DFT results

crystal & symmetry & system & functional & remark & result \\
\hline
intermetallic CaCuAg & P21/c & - & r²SCAN & - & plasma frequency 4.38 eV; rms Fermi velocity 5.99 ×10⁵ m/s; resistivity times mean free path 16.2 ×10⁻¹⁶ Ω m²; lowest plasma frequency 3.93 eV; highest plasma frequency 4.75 eV; resistivity times mean free path along best axis 13.5 ×10⁻¹⁶ Ω m² \\
amorphous Zn74In13W13 oxide & - & - & r2SCAN+rVV10 & a learned potential made the glass & density 6.11 g/cm³ \\
Hf6RuZn & I4/mmm & - & r²SCAN & - & mean Bader basin volume (Hf) 19.1 Å³; mean Bader basin volume (Ru) 24.3 Å³; mean Bader basin volume (Zn) 17.9 Å³ \\
Ca2CdPBi & Cmc21 & - & r2SCANh & - & calculated smallest direct gap 1.044 eV \\
BaGeO3 & P-1 & - & r²SCAN & - & shear modulus 25 GPa; Young's modulus 65 GPa \\
SrAl2Te2Se2 & Cccm & - & r2SCAN+rVV10 & - & rms displacement at 298 K (Sr, a) 0.162 Å; rms displacement at 298 K (Sr, b) 0.153 Å; rms displacement at 298 K (Sr, c) 0.113 Å; rms displacement at 298 K (Al, a) 0.093 Å; rms displacement at 298 K (Al, b) 0.120 Å; rms displacement at 298 K (Al, c) 0.122 Å \\
Mn(IO3)2 & P21 & - & r2SCAN and HSE06 & - & electronic permittivity 3.69; ionic permittivity 3.97; refractive index 1.92; birefringence 0.197; reflectance below the gap 0.100; electronic polarisability 15.7 Å³ per formula unit \\
intermetallic Pd4Ag3Cu & C2/m & - & HSE06 & - & density of states within about 0.4 eV of the Fermi level 0.311 states/eV per atom \\
intermetallic Ca2LaPaBi4 & P2/m & - & HSE06 & - & calculated least direct gap 0.44 eV; calculated band gap with spin-orbit coupling 0.00 eV \\
GaAl2PN2 & P3m1 & - & r²SCAN & - & density of states within about 0.2 eV of the Fermi level 0.078 states/eV per atom \\
intermetallic WMn2 & P63/mmc & - & r²SCAN & - & nearest neighbours (Mn–Mn) 2.32 Å; nearest neighbours (W–W) 2.79 Å \\
film of V2AlC on diamond (111) & - & - & r2SCAN with HSE06 band edges & this method failed its lab check & electron barrier 4.27 eV; hole barrier 1.03 eV \\
intermetallic Mg4NiGa & C2/c & - & r²SCAN & - & volume 18.9 Å³ per atom \\
Ag2GaBSSe3 & P1 & +2% (001) biaxial strain & PBEsol & - & energy relative to the unstrained cell 3.389 meV/atom; mean in-plane stress, positive in tension 1.311 GPa \\
BaSi2P2 & P42mc & - & r²SCAN & - & rms displacement along one axis at 298 K (Ba) 0.108 Å; rms displacement along one axis at 298 K (Si) 0.082 Å; rms displacement along one axis at 298 K (P) 0.088 Å \\
Mg2GaSbO6 & R3 & - & HSEsol & - & formation energy -2.25 eV per atom \\
intermetallic Pd3Ga2Al8 & Cmmm & - & r²SCAN & - & shear modulus 40.7 GPa; Young's modulus 108 GPa; Poisson ratio 0.33; density 5.14 g/cm³; hydrostatic bulk modulus 104 GPa; universal anisotropy index 1.8 \\
Sr2Pt2GaGe (strontium platinum gallium germanide) & P4mm & - & LDA & - & density of states within about 0.2 eV of the Fermi level 0.691 states/eV per atom \\
Mo3O5 (molybdenum oxide) & C2/c & - & r2SCAN+U & - & formation energy -1.92 eV per atom \\
Sr2Nb2O7 (strontium niobium oxide) & Cmc21 & -3% (001) biaxial strain & r²SCAN & - & longest distance from O to its first shell of neighbours 2.465 Å; strain normal to the (001) plane 3.331 % \\
Mn3AuN (manganese gold nitride) & P-4m2 & - & PBEsol & - & formation energy -0.29 eV per atom \\
Mg2Pd3Sn & P-3m1 & - & OFR2 & - & density of states within about 0.2 eV of the Fermi level 0.347 states/eV per atom \\
glassy Hf0.71Al0.29O1.855 & - & - & r2SCAN+rVV10 & a learned potential made the glass; this method failed its lab check; its conductivities tend to be low & Allen-Feldman thermal conductivity at 300 K 0.856 W/(m K); thermal diffusivity at 300 K 0.336 mm²/s \\
YScGa2N4 & C2/m & - & PBEsol & - & hole mass (harmonic mean over directions) 0.552 m_e \\